MACE-MPA-0 (machine-learned potential) run on orthorhombic InTiHf3 (Cmcm) finished: volume of the unit cell = 423.3 Å³, number of formula units Z = 4
PBE0 run on B2 RuGa (Pm-3m) finished: volume of the unit cell = 26.82 Å³, number of formula units Z = 1
r2SCAN+rVV10 run on monoclinic PNH3Cl3 (P21/m) finished: volume of the unit cell = 248.8 Å³, number of formula units Z = 2
PET-OMAD-S (machine-learned potential) run on orthorhombic WTa3C4 (Pmmm) finished: volume of the unit cell (Z = 1) = 86.17 Å³
r2SCAN run on trigonal Cs6Te2SeS (P3) finished: volume of the unit cell = 478.5 Å³, number of formula units Z = 1
PET-OMAD-S+D3(BJ) (machine-learned potential) run on orthorhombic AgHS (Aem2) finished: volume of the unit cell (12 atoms) = 199.4 Å³
PBEsol run on hexagonal cobalt monosilicide (P63/mmc) finished: volume of the unit cell (4 atoms) = 57.59 Å³
r2SCAN run on cubic Ru3ThB (Pm-3m) finished: volume of the unit cell (5 atoms) = 76.05 Å³
PBE run on rhombohedral Bi2Au3K3 (R-3m) finished: volume of the unit cell (hexagonal axes) = 783.4 Å³, number of formula units Z = 3
PBEsol run on TaPd2 (Immm) finished: volume of the unit cell (6 atoms) = 91.63 Å³, volume per atom = 15.27 Å³
r2SCAN run on Ca2ScVO6 (P21/c) finished: volume of the unit cell = 227.6 Å³, number of atoms in the cell = 20
PBE run on cubic Au2MgY (Fm-3m) finished: volume of the unit cell (Z = 4) = 335.0 Å³, volume per atom = 20.94 Å³
r2SCAN run on TaNb5 (C2/m) finished: volume of the unit cell (12 atoms) = 216.3 Å³
MACE-MPA-0 (machine-learned potential) run on monoclinic SnSi4C5 (Cm) finished: volume of the unit cell = 232.6 Å³, number of atoms in the cell = 20
r2SCAN run on rhombohedral Zr3Ge3N8 (R3) finished: volume of the unit cell (hexagonal axes, 42 atoms) = 537.5 Å³
r2SCAN run on orthorhombic Al4ZnBa3 (Pmmn) finished: volume of the unit cell = 503.8 Å³, number of formula units Z = 2
PBEsol run on hexagonal SrNaSb (P63/mmc) finished: volume of the unit cell = 185.2 Å³, number of atoms in the cell = 6, volume per atom = 30.87 Å³
PBEsol run on hexagonal IrTiP (P-62m) finished: volume of the unit cell = 123.4 Å³, number of atoms in the cell = 9
r2SCAN run on rhombohedral ZnMg4Se5 (R3m) finished: volume of the unit cell (hexagonal axes) = 764.0 Å³, number of formula units Z = 3
r2SCAN run on monoclinic CrLi2Br4 (C2/m) finished: volume of the unit cell (14 atoms) = 329.6 Å³
PBEsol run on orthorhombic Mo2WSi6 (C222) finished: volume of the unit cell (18 atoms) = 238.9 Å³
PBE run on tetragonal IrRuGeSi (P4mm) finished: volume of the unit cell (Z = 1) = 55.33 Å³
MACE-MPA-0 (machine-learned potential) run on cubic IrV7 (Im-3m) finished: volume of the unit cell = 216.2 Å³, number of formula units Z = 2
SevenNet-0 (machine-learned potential) run on tetragonal ZnMnNa2Sb2 (P-4m2) finished: volume of the unit cell (6 atoms) = 150.5 Å³
revTPSS run on orthorhombic Ru2CaBaO6 (Amm2) finished: volume of the unit cell = 249.7 Å³, number of formula units Z = 2
r2SCAN+rVV10 run on tetragonal IrPbBaGe2 (I4mm) finished: volume of the unit cell = 234.7 Å³, number of formula units Z = 2
PBE run on ilmenite-type sodium niobate finished: volume of the unit cell (hexagonal axes) = 404.5 Å³, number of formula units Z = 6
PET-MAD-S 1.6 (machine-learned potential) run on trigonal AlGaNSb (P3m1) finished: volume of the unit cell = 75.79 Å³, number of formula units Z = 1
r2SCAN+rVV10 run on cubic Sr8O7 (Fm-3m) finished: volume of the unit cell = 1120 Å³, number of atoms in the cell = 60, volume per atom = 18.67 Å³
r2SCAN run on tetragonal Al2PdFe (P4/mmm) finished: volume of the unit cell = 51.96 Å³, number of formula units Z = 1, volume per atom = 12.99 Å³
LDA run on rhombohedral Ni2Co3Si10 (R-3m) finished: volume of the unit cell (hexagonal axes, Z = 3) = 559.0 Å³, volume per atom = 12.42 Å³
r2SCAN run on Hf4CuAu3 (Pmm2) finished: volume of the unit cell = 149.7 Å³, number of formula units Z = 1, volume per atom = 18.71 Å³